Computed values

CsIrTeO₆ in Imma
functional: r²SCAN shifted to the HSE06 gap
computed onset above band gap: 0.14 eV
onset of direct absorption at 10 per μm: 1.72 eV
efficiency of an ideal solar cell 0.5 μm thick by direct absorption: 28.9 %